## polycrystal of Cu + 0.23% Zr with 60 nm grains separated by Σ5(310) boundaries
PBE activation and segregation energies in a Korhonen-type stress, solute and void model results
log10 of the lifetime in hours: 6.34

## 10 nm thick TiN with Σ5(210) grain boundaries decorated with both Sc and O
VASP (PBEsol), unrelaxed results
log10 of the lifetime in hours: -0.35
solution energy of copper: 0.295 eV
migration barrier of copper: 0.881 eV
boundary energy: 1.92 J/m²

## 2 nm of TiN with Σ5(210) boundaries lined with Ca
Our DFT code (PBE) with saddles results
log10 of the lifetime in hours: 18.8
solution energy of copper: 2.63 eV
migration barrier of copper: 0.598 eV
boundary energy: 0.291 J/m²

## Cu with 0.11% Zr, 200 nm grains and Σ5(310) boundaries
PBE activation and segregation energies in a Korhonen-type stress, solute and void model results
log10 of the lifetime in hours: 6.40

## 10 nm thick TiN with Σ5(210) grain boundaries decorated with both Si and S
Our DFT code (PBE) with saddles results
log10 of the lifetime in hours: 9.81
migration barrier of copper: 1.21 eV

## polycrystalline Cu containing 0.12% In (grain size 200 nm, Σ5(100) twist boundaries)
PBE activation and segregation energies in a Korhonen-type stress, solute and void model results
log10 of the lifetime in hours: 2.99

## polycrystal of Cu + 0.15% Y with 90 nm grains separated by Σ5(310) boundaries
PBE activation and segregation energies in a Korhonen-type stress, solute and void model results
log10 of the lifetime in hours: 3.27

## 2 nm thick TiN with P-decorated Σ5(210) grain boundaries
Our DFT code (PBE) with saddles results
log10 of the lifetime in hours: 6.79
boundary energy: -0.706 J/m²